DFT results

Calculations on an isolated Zn impurity in Sc₈ZnIn₂₃ [P4/mmm, tetragonal] with r²SCAN yield an enthalpy of solution of the dopant of -0.10 eV, a dopant solution enthalpy ΔH_sol at the solid solubility limit of 0.06 eV, a dopant relaxation volume of -10.9 Å3 and a solute-vacancy binding energy of -0.03 eV.